Crystal; Space group; System; Functional; Result
La6Ga2Bi; Immm; -; r2SCAN; states at Fermi level with spin-orbit coupling 0.77 per eV per atom
FeB-type hafnium monosilicide; #62; -; r2SCAN; "rms displacement at 298 K (Hf, a) 0.057 Å; rms displacement at 298 K (Hf, b) 0.057 Å; rms displacement at 298 K (Hf, c) 0.054 Å; rms displacement at 298 K (Si, a) 0.064 Å; rms displacement at 298 K (Si, b) 0.059 Å; rms displacement at 298 K (Si, c) 0.063 Å"
La2ZnTi2O8; #115; -; r2SCAN; "strongest infrared line 296 cm-1; strongest infrared line's intensity 3531 km/mol; total infrared intensity 16962 km/mol; highest polar longitudinal frequency 844 cm-1"
Sr2Sc2(B2O5)(BO3)2; #2; vacant O site, Wyck. 2i, x/a = 0.04, y/b = 0.24, z/c = 0.56; DD-RSH-CAM; "transition level above valence band (+2/0) 5.38 eV; transition level below conduction band (+2/0) 3.32 eV; transition level above valence band (0/-1) 7.22 eV; transition level below conduction band (0/-1) 1.48 eV; transition level above valence band (-1/-2) 7.39 eV; transition level below conduction band (-1/-2) 1.31 eV"